DFT results

Formula; Symmetry; Method; Result
monoclinic La₂Al₂SiGeO₁₀; C2, #5; HSE06; "unit cell volume 374.2 Å³; number of formula units Z 2"
Pb3Zn2S5; R-3m; r2SCAN; "unit cell volume (hexagonal axes) 662.5 Å³; number of formula units Z 3"